First-principles data

We ran DFT (r2SCAN) on GeNbO4 (P-1) and found that its energy of formation is -2.33 eV/atom.